Crystal	Space group	Theory	Result
ScIn2AlO6	P-6m2	r²SCAN	unit cell volume (Z = 1) 118.6 Å³; volume per atom 11.86 Å³
WRu2Si	P4/mmm	r²SCAN	unit cell volume (4 atoms) 53.84 Å³
La6SbSe5	C2/m	r²SCAN+rVV10	unit cell volume 701.0 Å³; number of formula units Z 2
Fe2LaSi2	I4/mmm	LDA	unit cell volume 155.1 Å³; number of formula units Z 2
AlTi6Sb2	P-62m	r²SCAN	unit cell volume (Z = 1) 164.9 Å³; volume per atom 18.32 Å³
Ga2InN3	R3	GFN1-xTB (tight binding)	unit cell volume (hexagonal axes) 512.1 Å³; number of formula units Z 6; volume per atom 14.22 Å³
ZnSiO3	C2/m	PBEsol	unit cell volume (20 atoms) 190.0 Å³
Ti6Si2P	P-62m	MS-PBEl	unit cell volume (9 atoms) 138.9 Å³
Li2B2O3F2	R32	r²SCAN	unit cell volume (hexagonal axes, Z = 3) 246.8 Å³
NbAlK2O5	P6_3/mmc	r²SCAN	unit cell volume (36 atoms) 518.4 Å³
TiSTe	P-6m2	PBE+D3(BJ)	unit cell volume 128.5 Å³; number of formula units Z 2
In5As4Sb	R3m	WC	unit cell volume (hexagonal axes, 30 atoms) 901.2 Å³; volume per atom 30.04 Å³
GaRb2AgF6	P-3m1	PBEsol	unit cell volume (Z = 1) 188.2 Å³
Cd4Se3S	P-43m	WC	unit cell volume 215.7 Å³; number of formula units Z 1
PbNi3Co15	P-3	r²SCAN	unit cell volume 460.2 Å³; number of atoms in the cell 38
In2Cd2Ag2TeSe5	P1	HISS+SOC	unit cell volume 348.5 Å³; number of formula units Z 1
Sr3Zr2O7	I4/mmm	PBEsol	unit cell volume 354.9 Å³; number of atoms in the cell 24
orthorhombic BaSi2	-	r²SCAN+rVV10	unit cell volume 694.6 Å³; number of formula units Z 8
PdCo	Pm-3m	LDA	unit cell volume 24.95 Å³; number of atoms in the cell 2
GaAuIr	P4mm	r²SCAN	unit cell volume 91.38 Å³; number of formula units Z 2
BaSrTi2O6	P4/mmm	PET-OMAD-S (machine-learned potential)	unit cell volume 121.6 Å³; number of atoms in the cell 10
Al2CaS4	Fd-3m	r²SCAN	unit cell volume 1180 Å³; number of atoms in the cell 56
KScS2	R-3m	PET-OMAD-S (machine-learned potential)	unit cell volume (hexagonal axes) 266.8 Å³; number of formula units Z 3
Ti3Pd	Pm-3n	PET-MAD-S 1.6 (machine-learned potential)	unit cell volume 128.6 Å³; number of formula units Z 2